DFT results

According to r2SCAN meta-GGA, Ag1 Sc1 Zn4 (space group P6₃mc) has a unit cell volume of 189.1 Å³ and a number of formula units Z of 2. At the r2SCAN meta-GGA level, Ca3 Se1 Te2 (space group P-3m1) shows a unit cell volume of 181.6 Å³ and a number of atoms in the cell of 6. At the r2SCAN meta-GGA level, Hf1 Ni1 Si4 Zr2 (space group Pm) shows a unit cell volume (8 atoms) of 133.0 Å³. At the r2SCAN meta-GGA level, Au3 Ga1 Ge4 La2 (space group P-4m2) shows a unit cell volume (10 atoms) of 210.5 Å³. According to r2SCAN meta-GGA, B2 Ir4 Os3 Th3 (space group R3m) has a unit cell volume (hexagonal axes, 36 atoms) of 592.6 Å³. According to DFT (PBEsol), Cd4Sb2S (space group I4/mmm) has a unit cell volume (Z = 2) of 378.0 Å³. At the DFT (PBEsol) level, CuPt-ordered GaAlAs₂ (space group R3m) shows a unit cell volume (hexagonal axes) of 273.1 Å³ and a number of formula units Z of 3. At the r2SCAN meta-GGA level, K1 O6 Pb2 Re1 (space group P2₁/m) shows a unit cell volume of 412.6 Å³ and a number of formula units Z of 2. At the DFT (PBEsol) level, Cd1 Pb4 S5 (space group Immm) shows a unit cell volume (20 atoms) of 490.3 Å³. At the PET-OMat-S (machine-learned potential) level, Cd2 Se1 Te1 (space group R-3m) shows a unit cell volume (hexagonal axes) of 315.2 Å³ and a number of atoms in the cell of 12. At the r2SCAN meta-GGA level, CsK3LaBi3S8 (space group R-3m) shows a unit cell volume (hexagonal axes) of 1391 Å³ and a number of atoms in the cell of 48. At the DFT (PBEsol) level, Ga1 In1 Li2 Te4 (space group I-4) shows a unit cell volume (16 atoms) of 493.5 Å³. At the DFT (PBEsol) level, Co4 Ge1 Ru4 Si3 (space group Pm) shows a unit cell volume (12 atoms) of 141.9 Å³. At the r2SCAN meta-GGA level, HfTi3N4 (space group R-3m) shows a unit cell volume (hexagonal axes) of 241.4 Å³, a number of formula units Z of 3 and a volume per atom of 10.06 Å³. At the r2SCAN meta-GGA level, C3 Mo1 N3 Ti5 (space group P3m1) shows a unit cell volume (12 atoms) of 118.3 Å³ and a volume per atom of 9.860 Å³. According to DFT (PBE), Bi1 Li2 Nb1 O6 (space group R3) has a unit cell volume (hexagonal axes, 30 atoms) of 374.8 Å³. At the r2SCAN meta-GGA level, Au3 Rb1 Se2 (space group P-3m1) shows a unit cell volume of 178.1 Å³, a number of atoms in the cell of 6 and a volume per atom of 29.68 Å³. According to DFT-LDA, Ag3 C1 Sc1 (space group Pm-3m) has a unit cell volume (Z = 1) of 77.13 Å³. According to r2SCAN meta-GGA, K3 La4 Na3 O9 (space group R3m) has a unit cell volume (hexagonal axes) of 995.8 Å³, a number of formula units Z of 3 and a volume per atom of 17.47 Å³. According to r2SCAN meta-GGA, Sc3Ni2Si3 (space group Cmcm) has a unit cell volume (32 atoms) of 499.5 Å³. At the DFT (PBEsol) level, Cu2 Ga1 Ti1 (space group Fm-3m) shows a unit cell volume (Z = 4) of 208.6 Å³. At the r2SCAN+rVV10 level, Nb1 Ni3 P3 (space group Amm2) shows a unit cell volume (Z = 20) of 1782 Å³. According to MACE-MPA-0 (machine-learned potential), Ag3 Ni12 Sn1 (space group P4/mmm) has a unit cell volume (16 atoms) of 203.3 Å³. At the HSE06 hybrid DFT level, Cu1 O6 Sr2 Ta1 (space group C2/m) shows a unit cell volume of 485.6 Å³, a number of atoms in the cell of 40 and a volume per atom of 12.14 Å³. At the DFT (PBEsol) level, Nb3 O8 Zr1 (space group P2/m) shows a unit cell volume (Z = 1) of 143.7 Å³. At the r2SCAN meta-GGA level, Hg2 Mg1 Mn3 Te6 (space group C2) shows a unit cell volume (24 atoms) of 802.5 Å³. At the SevenNet-l3i5 (machine-learned potential) level, Na1 O1 S1 Y1 (space group R-3m) shows a unit cell volume (hexagonal axes) of 437.0 Å³, a number of atoms in the cell of 24 and a volume per atom of 18.21 Å³. According to PET-OMAD-S (machine-learned potential), Se5 Sn4 Zn1 (space group I4/mmm) has a unit cell volume (20 atoms) of 500.7 Å³ and a volume per atom of 25.04 Å³. According to r2SCAN meta-GGA, Al2 As1 Ga1 Sr1 (space group P3m1) has a unit cell volume of 116.9 Å³, a number of atoms in the cell of 5 and a volume per atom of 23.39 Å³. According to r2SCAN+rVV10, FeNiZn2 (space group P4/mmm) has a unit cell volume (Z = 1) of 47.88 Å³. At the DFT-LDA level, Ni1 Sb1 Sn1 (space group R-3m) shows a unit cell volume (hexagonal axes, Z = 6) of 356.2 Å³. According to r2SCAN meta-GGA, Ce1 Hf1 O4 (space group P2₁) has a unit cell volume (12 atoms) of 150.0 Å³.